DFT results

At the r2SCAN level, SnW2O8 in P2/c, monoclinic shows an energy above hull of 67 meV/atom, a cohesive energy of 5.94 eV/atom, a density of 7.54 g/cm³ and a formation energy with spin-orbit coupling of -2.112 eV/atom.

According to r2SCAN+rVV10, Li3ErY2Te6 in C2/m, monoclinic (remark: 4f levels left out) has an energy above hull of 0.0 meV/atom, a density of 5.55 g/cm³ and a formation energy with spin-orbit coupling of -1.512 eV/atom.

At the r2SCAN level, PmTb4N5 in I4/m, tetragonal (remark: 4f levels left out) shows an energy above hull of 10 meV/atom and a density of 9.24 g/cm³.

At the r2SCAN+rVV10 level, Rb5LiO2Se in P4/mmm, tetragonal shows an energy above hull of 34 meV/atom, a cohesive energy of 2.87 eV/atom and a density of 3.30 g/cm³.

At the r2SCAN+U level, Sr5Ca3CoFe7O24 in Cm, monoclinic shows an energy above hull of 30 meV/atom and a density of 5.19 g/cm³.

At the r2SCAN+rVV10 level, CdMnAl4Se8 in P-4 shows an energy above hull of 0.0 meV/atom, a cohesive energy of 3.93 eV/atom and a density of 4.28 g/cm³.

According to r2SCAN, Li2Ti2CoIrSi2 in P-4m2, tetragonal has an energy above hull of 10 meV/atom, a cohesive energy of 4.96 eV/atom, a density of 6.97 g/cm³ and a formation energy with spin-orbit coupling of -0.740 eV/atom.

At the r2SCAN level, Rb2Cu(H2P2O7)2·2H2O in P-1, triclinic shows an energy above hull of 5 meV/atom, a cohesive energy of 4.48 eV/atom and a density of 2.73 g/cm³.

At the r2SCAN level, Li4PtGeO6 in C2, monoclinic shows an energy above hull of 0.0 meV/atom, a cohesive energy of 4.57 eV/atom, a density of 6.14 g/cm³ and a formation energy with spin-orbit coupling of -1.833 eV/atom.

At the r2SCAN level, Rb2TbHoO4 in P2/m, monoclinic (remark: 4f levels left out) shows an energy above hull of 1 meV/atom and a density of 6.80 g/cm³.

According to r2SCAN+rVV10, Pb2HgO2(SO4) in P-1, triclinic has an energy above hull of 0.0 meV/atom, a cohesive energy of 4.06 eV/atom, a density of 7.71 g/cm³ and a formation energy with spin-orbit coupling of -1.288 eV/atom.

According to r2SCAN+rVV10, Rb3NaNp3S8 in R-3m has an energy above hull of 52 meV/atom, a cohesive energy of 4.58 eV/atom, a density of 4.79 g/cm³ and a formation energy with spin-orbit coupling of -1.718 eV/atom.